Calculated properties

At the r2SCAN meta-GGA level, Ba2 O5 Ru1 (space group I4mm, tetragonal) shows a formation enthalpy of -2.06 eV per atom.
According to r2SCAN meta-GGA, Au1 Pd3 Zn4 (space group P4/mmm, tetragonal) has a Pd 4d partial density of states at the Fermi level per eV per Pd atom of 0.16, an Au 5d partial density of states at the Fermi level per eV per Au atom of 0.078 and a Zn 3d partial density of states at the Fermi level per eV per Zn atom of 0.006.
At the r2SCAN meta-GGA level, B1 Ir3 Mg1 (space group P-62m, hexagonal) shows a free-carrier plasma frequency of 3.89 eV, a root-mean-square Fermi velocity of 3.71 ×10⁵ m/s, a ρλ of 14.3 ×10⁻¹⁶ Ω m², a lowest Drude plasma frequency of 2.09 eV, a maximum plasma energy ħω_p of 6.06 eV and a ρλ along the most favorable axis of 6.85 ×10⁻¹⁶ Ω m².
At the r2SCAN with HSE06 band edges level, a V_O center in Hf3 Lu4 O12 (space group P-1, triclinic) (most favourable growth environment for this defect, position 2i, (x, y, z) = (0.17, 0.43, 0.57)) (remark: further charges may be stable) shows a ΔHf (EF = E_VBM + Eg/2) of -0.70 eV.
At the DFT (PBEsol) level, Co3AsO8 (space group R-3m) (at 20 GPa) shows a cell volume per atom of 8.9 Å³/atom.
According to HSE06 hybrid DFT, Cu1 La2 O6 Ti1 (space group Pca2_1, orthorhombic) has a cell volume per atom of 12.9 Å³/atom.
According to r2SCAN meta-GGA, Mn3 Nb4 Ru1 (space group Pmmm, orthorhombic) has a G of 103 GPa, an elastic modulus (E) of 270 GPa, a ν of 0.31, a calculated density of 9.05 g/cm^3, a bulk modulus of 237 GPa and a universal anisotropy index A^U of 0.43.
According to r2SCAN with HSE06 band edges, a Li_Sr center in B2 S4 Sr1 (space group P2_1/c, monoclinic) (remark: further charges may be stable) has a ZPL of the conduction-band-to-defect transition (initial charge state 0) of 3.30 eV, a reorganisation energy λ for electron capture by a centre of charge 0 of 0.49 eV, an avg. phonon energy (e⁻ capture at q = 0) of 48 meV, a Huang–Rhys factor (lower bound) for electron capture in the 0 charge state of 10.3, a classical electron capture barrier ΔEb (initial charge 0) of 4.02 eV and a PL band maximum ħω_max for radiative capture of a CBM electron in charge state 0 of 2.81 eV.
According to r2SCAN meta-GGA, Br5 Cs2 I1 Zr1 (space group I4mm, tetragonal) ((100) biaxial strain, ε = -1.6%) has a lowest optical phonon frequency at Γ (imaginary shown as negative) of 22.28 cm⁻¹, an average high-frequency dielectric constant of 3.390 and a n_avg (long-wavelength limit, mean over directions) of 1.841.
According to DD-RSH-CAM, F on Se's site in WSeS (space group P-6m2) (remark: further charges may be stable) has a (1+/0) thermodynamic transition level above the valence band edge of 1.02 eV and a (1+/0) thermodynamic transition level below the conduction band edge of 0.23 eV.
According to r2SCAN meta-GGA, Fe2 La1 Si1 (space group R-3m, rhombohedral) has a largest spin magnetic moment in an atom-centered sphere of 2.12 μB.
At the r2SCAN+D3(BJ) level, HfMoGa (space group P4/nmm) shows a cell volume per atom of 17.1 Å³/atom.
According to HSE06 hybrid DFT, a Re_Al center in aluminum diboride (AlB2) (space group P-3m1, trigonal) (site fraction 1/18) has an energy of substitution of -0.09 eV.
At the r2SCAN+rVV10 level, Cd1 Cl8 Na3 Tl3 (space group R-3m, rhombohedral) shows an effective hole mass parallel to the ab plane of 3.0 m_e and a hole effective mass along [001] of 0.46 m_e.
At the r2SCAN with HSE06 band edges level, interstitial H in Ca2(Se2O5)(SeO3) (space group P-1) (in the growth that favours it most) shows a ΔHf (EF = E_VBM + Eg/2) of 0.64 eV.
According to DFT (PBEsol), Sc8Ti9RhB36 (space group R-3m) has a total magnetic moment per atom of 0.00 Bohr magnetons per atom.
At the r2SCAN+SOC level, As1 Cu1 Sr1 (space group P6_3/mmc, hexagonal) (remark: doubtful: the gap is so narrow that the bands may be crossed or inverted) shows a calculated smallest valence-to-conduction band gap at the same k-point of 0.564 eV.
According to r2SCAN meta-GGA, TaNb5W2 (space group I4/mmm) has a G of 41.0 GPa, an elastic modulus (E) of 115 GPa, a ν of 0.41, a calculated density of 12.1 g/cm^3, a bulk modulus of 206 GPa and a universal anisotropy index A^U of 0.85.
At the r2SCAN meta-GGA level, Nb6 Ti1 V1 (space group Cmmm, orthorhombic) shows a principal component of the electric field gradient at the titanium site of 0.62 ×10²¹ V/m², an asymmetry parameter of the electric field gradient at Ti of 0.53, a size of the Ti NMR quadrupolar coupling CQ of 3.73 MHz, a max. NQR freq. (Ti) of 0.775 MHz, a principal component of the electric field gradient at the vanadium site of 1.07 ×10²¹ V/m² and an asymmetry parameter of the electric field gradient at V of 0.09.
At the r2SCAN meta-GGA level, 121Sb Mössbauer spectroscopy of palladium diantimonide (PdSb2) (space group Pnnm, orthorhombic) shows a Sb Mössbauer isomer shift with respect to InSb of -1.12 mm/s, an electric quadrupole interaction parameter eQV_zz for antimony of -3.12 mm/s, a principal component of the electric field gradient at the antimony site of 7.12 ×10²¹ V/m² and an asymmetry parameter of the electric field gradient at Sb of 0.03.
At the PBEsol + spin-orbit coupling level, Zr5AlSn3 (space group P63/mcm) shows an electron-phonon interaction constant λel-ph of 0.43, a relative contribution of the three lowest phonon branches to λ of 15 %, a superconducting transition temperature of 0.43 K, a Tc^aniso of 0.48 K, a McMillan Tc of 0.49 K and a Tc^AD of 0.50 K.
At the r2SCAN, harmonic level, Be2 I1 Sb1 (space group I-42d, tetragonal) shows a lowest optical phonon frequency ω_opt(Γ) in r2SCAN (< 0 if imaginary) of 89 cm⁻¹, a maximum Γ-point phonon frequency ω_max (r²SCAN, no non-analytic term correction) of 586 cm⁻¹, a DFT (r2SCAN) frequency of the lowest-lying period-doubling lattice mode (imaginary taken as negative) of 61 cm⁻¹, a r2SCAN most negative phonon frequency (0 if no imaginary modes) of 0 cm⁻¹, a highest frequency in the r²SCAN phonon dispersion of 589 cm⁻¹ and a r²SCAN mean phonon frequency of 243 cm⁻¹.
At the r2SCAN meta-GGA level, MnIrS4 (space group P21/c) shows a TD-DFT optical penetration depth δp at λ = 30.4 nm of 36.3 nm, a TD-DFT optical penetration depth δp at λ = 58.4 nm of 6.6 nm, a TDDFT reflectance at 30.4 nm of 0.78 % and a TDDFT reflectance at 58.4 nm of 33.3 %.
According to r2SCAN meta-GGA, Ni9 Pr1 Si2 (space group I4_1/amd, tetragonal) has a calculated density of 8.22 g/cm^3, a ΔE vs. competing phases of -32 meV per atom and a DOS at the Fermi level of 0.58 per eV per atom.
According to r2SCAN+rVV10 shifted to the HSE06 gap, Yb(O2)F2 (space group C2/m) has a calculated excess of the optical onset over the energy gap of 0.18 eV, a direct absorption onset at α = 10 μm⁻¹ of 2.56 eV, an α_dir(589 nm) of 0.00 per μm and a theoretical maximum power conversion efficiency of a 0.5 μm thick solar cell from direct absorption of 10.4 %.
According to r2SCAN+rVV10, Ag1 K4 Pu3 Se8 (space group R-3m, rhombohedral) has an Ag 4d partial density of states at the Fermi level per eV per Ag atom of 0.23, a Pu 6d partial density of states at the Fermi level per eV per Pu atom of 0.038, a Pu 5f partial density of states at the Fermi level per eV per Pu atom of 3.02 and a Se 4p partial density of states at the Fermi level per eV per Se atom of 0.15.
At the r2SCAN+U level, Mg1 O4 V2 (space group C2/c, monoclinic) shows a rate of change of the band gap with pressure of -10.5 meV/GPa, a calculated derivative of the band gap with respect to ln V of 1.94 eV, a calculated rate of change of the minimum vertical gap with the natural logarithm of volume of 1.70 eV, a logarithmic derivative of the magnetic moment with respect to volume of 0.24 and a bulk modulus of 186 GPa.
At the AM05 level, Al1 Li2 Pd1 (space group F-43m, cubic) shows a calculated electronic band gap of 0.00 eV.
According to r2SCAN+U, O6 Ru2 W1 (space group Pmn2_1, orthorhombic) has a total magnetic moment per atom of 0.00 Bohr magnetons per atom.
According to r2SCAN+rVV10, Te3Se (space group Cmmm) has a total DOS at the Fermi energy calculated with SOC of 0.57 per eV per atom.
According to r2SCAN meta-GGA, Al4 Mn1 Rh3 (space group Pmmm, orthorhombic) has an average Bader volume per Mn atom of 15.4 Å3, an average Bader volume per Rh atom of 22.4 Å3 and an average Bader volume per Al atom of 6.0 Å3.
At the r2SCAN+rVV10 level, a P6/mmm VB2(10-11)/R-3c Cr2O3(10-11) stack (remark: this method failed a lab check: work of separation) shows a work per unit area to separate the interface into two free surfaces of 2.25 J/m^2.